- IrRhCa4 in #15: r2SCAN meta-GGA spectral extent of optical hyperbolicity 0.00 eV, ⟨ε_2^inter⟩ (800–2500 nm) 26
- Ag6InGa12 in R-3m: r2SCAN meta-GGA spectral extent of optical hyperbolicity 0.00 eV, ⟨ε_2^inter⟩ (800–2500 nm) 98
- Ir3Hf2Si in #166: r2SCAN meta-GGA spectral extent of optical hyperbolicity 0.00 eV, ⟨ε_2^inter⟩ (800–2500 nm) 38
- ZnPt2 in #10: r2SCAN meta-GGA spectral extent of optical hyperbolicity 0.00 eV, ⟨ε_2^inter⟩ (800–2500 nm) 37
- AlIn3Hf12 in #123: r2SCAN meta-GGA spectral extent of optical hyperbolicity 0.00 eV, ⟨ε_2^inter⟩ (800–2500 nm) 49
- W10GeSi5 in I422: r2SCAN meta-GGA spectral extent of optical hyperbolicity 0.00 eV, ⟨ε_2^inter⟩ (800–2500 nm) 56
- La2MgNi2Al3 in Cm: r2SCAN meta-GGA spectral extent of optical hyperbolicity 0.00 eV, ⟨ε_2^inter⟩ (800–2500 nm) 34
- SnPd2SrP in #129: r2SCAN meta-GGA spectral extent of optical hyperbolicity 0.00 eV, ⟨ε_2^inter⟩ (800–2500 nm) 24